tetragonal Sc₃ZrRu₂ (P4/mmm, #123) by r2SCAN meta-GGA → hyperbolic bandwidth 0.00 eV, ⟨ε_2^inter⟩ (800–2500 nm) 32
monoclinic InICl₂ (C2/m, #12) by r²SCAN+rVV10 → convex hull distance ΔE_hull 2 meV/atom, E_coh per atom 2.86 eV/atom, ρ_calc 4.22 g/cm^3, E_form (SOC) -1.172 eV/atom
monoclinic CeCoAl (C2/m, #12) by r2SCAN meta-GGA → enthalpy of formation -0.47 eV/atom
InAlN2 (Pna21), (110) surface, ending in In over N, from the bulk band edges by HSE06 hybrid DFT → surface electron affinity (EA) 3.38 eV
cubic TaWO₆ (Fm3̄m, #225) by r2SCAN meta-GGA → calculated band gap with SOC 0.00 eV
tetragonal WMo₈ (I4/mmm, #139), +3.6% isotropic strain within the (100) plane by EAM (force field) → lowest zone-center optical phonon frequency (negative if imaginary) 113.9 cm⁻¹
rhombohedral SrMgPH (R3̄m, #166) by r2SCAN meta-GGA → size of the Mg NMR quadrupolar coupling C_Q 1.82 MHz, highest NQR transition frequency for Mg 0.547 MHz, electric field gradient (EFG) V_zz at phosphorus nuclei 0.36 ×10²¹ V/m², P-site field-gradient asymmetry parameter 0.00, electric field gradient (EFG) V_zz at hydrogen nuclei 0.017 ×10²¹ V/m², H-site field-gradient asymmetry parameter 0.00
rhombohedral La₂MgNiO₆ (R3̄, #148), Zr incorporated on the La sublattice by r²SCAN with HSE06 band edges (remark: further charges may be stable) → charge-state transition level (+1/0) referenced to the VBM 2.03 eV, charge-state transition level (+1/0) under the CBM 0.64 eV